DFT results

Compound & Space group & Method & Intrinsic electrical conductivity in the a direction divided by the relaxation time at 900 K [×10¹⁸ per Ω m s] & Intrinsic c-axis conductivity normalised by the relaxation time τ at 900 K [×10¹⁸ per Ω m s] \\
\hline
P$_{2}$TeSe$_{6}$ & R3 & HSE06 with spin–orbit coupling & 0.00073 & 0.00054 \\